Calculated properties

Task: estimate the r2SCAN result for LaWN3 in Pmc21.
Answer: unit cell volume (10 atoms) 130.6 Å³ and volume per atom 13.06 Å³

Q: What does PET-OMat-S (machine-learned potential) give for Hf8Ru3Au in P4/mmm?
A: The unit cell volume (12 atoms) is 229.3 Å³ and the volume per atom is 19.11 Å³.

Task: estimate the PET-MAD-S 1.6+D3(BJ) (machine-learned potential) result for Sb2Se3 in P-3m1.
Answer: unit cell volume (5 atoms) 137.2 Å³ and volume per atom 27.44 Å³

Task: estimate the r2SCAN+U result for MnFe3Rh4O12 in P-6m2.
Answer: unit cell volume (20 atoms) 214.8 Å³ and volume per atom 10.74 Å³